Computed values

| formula | symmetry | system | method | result |
|---|---|---|---|---|
| alarsite (AlAsO₄) | - | calculated at 300 K | r2SCAN meta-GGA | median group velocity of heat-carrying phonons along the direction of highest thermal conductivity 2.4 km s⁻¹; κ-weighted median phonon lifetime for transport along the most conductive direction 12 ps |
| fibrous red P | - | calculated at 300 K | r2SCAN+rVV10 | median group velocity of heat-carrying phonons along the direction of highest thermal conductivity 3.2 km s⁻¹; κ-weighted median phonon lifetime for transport along the most conductive direction 11 ps |
| Hg(OH)F | P2₁2₁2₁, orthorhombic | calculated at 300 K | r2SCAN meta-GGA | median phonon group velocity (heat-carrying modes, minimum-κ direction) 0.79 km s⁻¹; median relaxation time τ of the heat carriers in the most thermally resistive direction 9.7 ps |
| α-VO(SO₄) | - | calculated at 300 K | r2SCAN+U+rVV10 | median group velocity of heat-carrying phonons along the direction of highest thermal conductivity 2.9 km s⁻¹; κ-weighted median phonon lifetime for transport along the most conductive direction 8.7 ps |